Simulation summary

HSE predicts that CsKMn2Cl6 (#15) has a size of the largest magnetic moment inside any manganese atomic sphere of 4.31 Bohr magnetons.

HSE predicts that Ba2InWO6 (#139) has a size of the largest magnetic moment inside any tungsten atomic sphere of 0.41 Bohr magnetons.